Calculated properties

Ag3AuS2 (space group R32) | r2SCAN | energy above the hull (EAH): 15 meV atom⁻¹ | cohesive energy: 3.11 eV atom⁻¹ | mass per unit volume: 6.81 g/cm3 | formation energy with SOC: -0.111 eV atom⁻¹ [measured: Ag3AuS2 (uytenbogaardtite, R-3c): density 8.3 g/cm³]
ScWF6 (space group R-3) | r²SCAN+U | energy above the hull (EAH): 0.0 meV atom⁻¹ | mass per unit volume: 4.74 g/cm3
Pb$_{2}$PdBr$_{6}$ (space group P2$_{1}$/c, #14) | r²SCAN+rVV10 | energy above the hull (EAH): 1 meV atom⁻¹ | cohesive energy: 3.01 eV atom⁻¹ | mass per unit volume: 6.35 g/cm3 | formation energy with SOC: -0.769 eV atom⁻¹
TiV$_{5}$(PO$_{4}$)$_{6}$ (space group P1, #1) | r²SCAN+U | energy above the hull (EAH): 32 meV atom⁻¹ | mass per unit volume: 3.34 g/cm3